Formula  Space group  Theory  Maximum spin moment within an atomic sphere [μB]
V2Fe4Al3  P-3m1  r²SCAN  2.04
monoclinic TlAgOsCl6  C2, #5  r²SCAN+rVV10  1.13